First-principles data

Crystal & Space group & System & Theory & Remark & Result & observed \\
\hline
Ba3As2O6 & P-1 & - & r²SCAN & - & 44 component of the elastic stiffness tensor in Voigt notation 28.3 GPa; 55 component of the elastic stiffness tensor in Voigt notation 19.8 GPa; 66 component of the elastic stiffness tensor in Voigt notation 28.9 GPa; 14 component of the elastic stiffness tensor in Voigt notation -4.0 GPa; 15 component of the elastic stiffness tensor in Voigt notation 1.4 GPa; 16 component of the elastic stiffness tensor in Voigt notation 3.2 GPa & - \\
Ba2S3 & I41md & temperature: 300, grain: 20, mass of: S, mass: 8.0 & Boltzmann equation in r2SCAN, with S's mass set to 8 & - & average lattice thermal conductivity at 300 K for a grain size of 20 nm (BTE, r2SCAN, atomic mass of one element modified) 0.67 W/(m·K) & - \\
orthorhombic Nb$_{3}$W$_{3}$Mo$_{2}$ & No. 71 & - & r²SCAN & - & small-sphere absorption in water over the 400–700 nm range 11 μm²/μm³; small-sphere absorption in water over the 700–1350 nm range 3.9 μm²/μm³ & - \\
cubic CaAgAuIn & No. 216 & - & r²SCAN & - & CIELAB lightness L* 93; CIE 1976 a* coordinate -1; CIE 1976 b* coordinate 6; CIELAB chroma C* 6 & - \\
amorphous Ge$_{9}$As$_{5}$Sb$_{5}$Se$_{81}$ (at.%) & - & - & r2SCAN+rVV10 & a learned potential made the glass; this method failed its lab check; its conductivities tend to be low & Allen–Feldman thermal conductivity κ$_{AF}$ at T = 100 K 0.122 W/(m·K); Allen–Feldman thermal conductivity κ$_{AF}$ at T = 150 K 0.128 W/(m·K); Allen–Feldman thermal conductivity κ$_{AF}$ at T = 200 K 0.130 W/(m·K); Allen–Feldman thermal conductivity κ$_{AF}$ at T = 250 K 0.132 W/(m·K); Allen–Feldman thermal conductivity κ$_{AF}$ at T = 400 K 0.133 W/(m·K); Allen–Feldman thermal conductivity κ$_{AF}$ at T = 500 K 0.133 W/(m·K) & - \\
tetragonal Ta$_{4}$MoMn & No. 123 & - & r²SCAN & - & computed bandgap energy 0.00 eV & - \\
monoclinic LaAu$_{2}$(SO$_{4}$)$_{4}$ & No. 12 & - & r²SCAN & - & total spin mag. moment incl. SO coupling 0.98 μB per formula unit & - \\
monoclinic AgZnInSe$_{3}$ (51-2) surface & No. 8 & - & r2SCAN+rVV10 & - & specific surface energy 0.49 J m-2 & - \\
rhombohedral CdCl$_{2}$ (cadmium(II) chloride) & No. 166 & - & r2SCAN+rVV10 & - & bulk modulus B 24 GPa & - \\
tetragonal Cs$_{2}$KHfOF$_{5}$ & No. 107 & - & PBEsol & without LO-TO splitting & highest phonon wavenumber at q = 0 (without LO–TO splitting) 751 1/cm & - \\
TiSHBr & R3m & - & LDA & - & hole effective mass (harmonic mean over directions) 1.344 mₑ & - \\
orthorhombic LaCo$_{2}$Ga & No. 51 & double counting: fixed, bands: pbesol, kelvin: 600 & PBEsol+DMFT at 600 K with a fixed double counting & - & magnetic-ion contribution to the states at the poorer edge of the DMFT gap (0 if there is no gap or a wide band sets it) 0.00 % & - \\
K2CdCr2O8·2H2O & P-1 & - & r²SCAN & without LO-TO splitting & highest phonon wavenumber at q = 0 (without LO–TO splitting) 3343 1/cm & - \\
rhombohedral Y$_{2}$Ir$_{3}$Al & No. 166 & - & r²SCAN & - & magnetization M 0.00 Bohr magnetons per atom & - \\
4H-silver(I) iodide & - & sheet, 1 layer & HSE06+D3 & - & cleavage energy E$_{cl}$ 0.17 J m-2 & - \\
rock salt lead(II) selenide & No. 225 & - & HSE06 & - & bulk modulus K at the HSE06 level 51 GPa; shear modulus calculated with the HSE06 hybrid functional 30 GPa; HSE06 Young's modulus 75 GPa & bulk modulus 48.5 GPa, shear modulus 25.4 GPa, Young's modulus 65.2 GPa (300 K, ultrasonic pulse-echo) \\
orthorhombic CH$_{3}$CsN$_{2}$O & No. 19 & - & r2SCAN+rVV10 & - & E$_{hull}$ 4 meV per atom; cohesive energy of the solid 4.24 eV/atom; D$_{calc}$ 3.16 g/cm^3 & - \\
rhombohedral Sc$_{4}$Ru$_{2}$PdIn & No. 166 & - & r²SCAN & - & indium 5s occupation number per atom 1.2; centroid of the occupied In 5s PDOS (E$_{F}$ = 0) -6.42 eV; indium 5p occupation number per atom 2.6; centroid of the occupied In 5p PDOS (E$_{F}$ = 0) -2.51 eV & - \\
triclinic K$_{2}$Li$_{2}$TiS$_{4}$ & No. 1 & - & LDA & - & heat of formation -1.36 eV/atom & - \\
rhombohedral Hf$_{2}$GaN (11-20) surface & No. 160 & 9.5 Å film & vdW-DF3-opt1 & - & work function 3.62 eV & - \\
fluorite-type NiSi$_{2}$(111) deposited on tetragonal Bi$_{2}$O$_{2}$Te(101) & - & - & r2SCAN+rVV10 & this method failed a lab check: work of separation & interface separation energy 1.07 J m-2 & - \\
LiAg2PS4 & I-42m & - & r²SCAN & - & hole effective mass in the ab plane 0.92 mₑ & - \\
Ca3In4Ge2 & P-62m & - & r²SCAN & - & λ$_{dip}$ (reflectance) 740 nm; reflectance at the local minimum of the reflection spectrum 55 % & - \\
monoclinic V$_{2}$S$_{3}$ (vanadium sesquisulfide) & No. 14 & - & r²SCAN & - & vanadium 3d occupation number per atom 3.7; centroid of the occupied V 3d PDOS (E$_{F}$ = 0) -2.17 eV; sulfur 3p occupation number per atom 4.6; centroid of the occupied S 3p PDOS (E$_{F}$ = 0) -3.63 eV & - \\